DFT results

At the r²SCAN+rVV10 level, the (101̄1) surface plane of NiCu (space group No. 166) (8.5 Å film) shows a work function of 4.68 eV.
According to r2SCAN, the (110) surface of Nb2O3 (space group P4/mmm) has a work function of 3.93 eV.
According to r2SCAN, the (010) surface plane of orthorhombic WP (4.8 Å film) has a work function of 4.68 eV.
According to r2SCAN, the (110) surface plane of Rb₂PtCd (space group No. 63) has a work function of 1.65 eV.
At the PBEsol level, the (102) surface plane of Ru₂Be₃Ge (space group No. 123) shows a work function of 4.90 eV.
At the HSE06+D3(BJ) level, a two-dimensional crystal of Ta₂NiS₄ (space group No. 164) (2 layers) (remark: doubtful) shows a work function of 5.88 eV.
According to r2SCAN, the (111) surface plane of Heusler ScPd₂Al (space group No. 225) (terminated by a half-occupied layer of Pd over Al) has a work function of 4.39 eV.
According to r2SCAN, the (001) surface plane of Y₄Rh₃Zn (space group No. 47) (terminated by YRh over YZn) has a work function of 3.16 eV.
At the r2SCAN level, the (211) surface of cubic perovskite SrCoO3 (space group Pm-3m) shows a work function of 5.65 eV.
According to r²SCAN+rVV10, the (010) surface plane of In₃SbTe₂ (space group No. 71) has a work function of 4.35 eV.
At the r2SCAN level, the (100) surface plane of SrPtAuAl₅ (space group No. 44) (terminated by SrPtAuAl₅ over SrPtAuAl₅) shows a work function of 4.14 eV.
At the r2SCAN level, the (001) surface plane of TbFe₂Si₂ (space group No. 139) (terminated by a half-occupied layer of Tb over Si) shows a work function of 2.48 eV.